Simulation summary

| Formula | Symmetry | Method | Result |
|---|---|---|---|
| Ca3PN | Pnma | DFT (r2SCAN) | effective mass of holes in the b direction 0.79 m_0; hole effective mass along a 0.83 m_0; hole mass parallel to the c-axis 0.97 m_0 |
| trigonal Hg2KCs3H8 | P-3m1 | DFT (r2SCAN) | basal-plane hole effective mass 5.2 m_0; hole mass parallel to the c-axis 0.68 m_0 |
| monoclinic VCl2F2 | P2/c | r2SCAN+U+rVV10 | hole mass 10° off the a-axis 2.1 m_0; effective hole mass along a direction tilted 10° from the normal to the a–b plane 3.9 m_0; effective mass of holes in the b direction 19 m_0 |
| monoclinic FeFrSe2 | C2/c | r2SCAN+rVV10 | hole eff. mass (11° from c) 0.67 m_0; effective mass of holes in the b direction 1.2 m_0; effective mass of holes at 11° to the bc-plane normal 4.0 m_0 |
| SrLaAgSe3 | Cmcm | r2SCAN+rVV10 | hole mass parallel to the c-axis 0.84 m_0; hole effective mass along a 1.1 m_0; effective mass of holes in the b direction 1.7 m_0 |
| monoclinic In2Tl3KCl6 | C2/m | r2SCAN+rVV10 | effective mass of holes in the [10−1] direction 0.52 m_0; effective mass of holes in the [101] direction 0.78 m_0; effective mass of holes in the b direction 1.2 m_0 |
| rhombohedral Rb2ZrI6O18 | R-3 | DFT (r2SCAN) | basal-plane hole effective mass 5.0 m_0; hole mass parallel to the c-axis 2.2 m_0 |
| monoclinic CoCsAsCl6 | C2 | r2SCAN+U+rVV10 | effective mass of holes in the b direction 4.6 m_0; effective mass of holes in the [10−1] direction 5.5 m_0; mh* at 13° from [101] 8.8 m_0 |